BaAgAu4Sn2 (R-3m) by DFT-r2SCAN → interband contribution to ε2 at 3 eV 11, interband contribution to ε2 at 5 eV 4.5
C₁₅H₁₄O₅ (#4) by DFT-HSE06 → calculated band gap 4.2 eV
Ac₄Mg₃Cd (#123) by DFT-r2SCAN → small-sphere absorption in water over the 400–700 nm range 16 μm²/μm³, small-sphere absorption in water over the 700–1350 nm range 4.2 μm²/μm³
TlPbAlF6 (Imma) by r2SCAN shifted to the HSE06 gap → direct optical absorption onset E_onset at 1 μm⁻¹ 5.80 eV, calculated absorption threshold measured from the band-gap energy 0.20 eV, direct optical absorption onset E_onset at 10 μm⁻¹ 6.26 eV, optical absorption coefficient for vertical transitions at a wavelength of 589 nm 0.00 per μm, ideal solar cell efficiency for a 0.5 μm thick absorber with direct absorption only 0.0 %
scheelite SrWO₄, +1.5% strain applied along the [110] axis by DFT-r2SCAN → c-axis lattice parameter 11.88 angstrom, density ρ 6.291 g/cm³, mean NN distance 1.917 angstrom, shortest W–neighbor distance in the first coordination shell 1.785 angstrom, maximum first-shell W–neighbour separation r_max 1.788 angstrom, mean ε_trans -0.438 % [expt.: unstrained SrWO4 (scheelite, I41/a): a = 5.417, c = 11.956 Å (powder, XRD Rietveld refinement), density 6.35 g/cm³ (calculated from X-ray cell)]
Sc2ZrNi4Ge2Si2 (Immm) by DFT-r2SCAN → interband contribution to ε2 at 0.5 eV 32, interband contribution to ε2 at 0.75 eV 21, interband contribution to ε2 at 1 eV 29, interband contribution to ε2 at 1.25 eV 28, interband contribution to ε2 at 1.5 eV 23, interband contribution to ε2 at 2 eV 18
Sc₅IrGa₂ (#140) by DFT-r2SCAN → bandwidth of hyperbolic dispersion 0.00 eV, average interband ε₂ between 800 and 2500 nm 45
ScPdAuIn (#216) by DFT-r2SCAN (remark: metallic, and in good metals electrons carry most of the heat) → B/G 3.84, speed of longitudinal sound waves 3.99 km/s, vt 1.76 km/s, average sound velocity 1.98 km/s, Debye temperature (ΘD) 224 K, minimum lattice thermal conductivity 0.60 W/m·K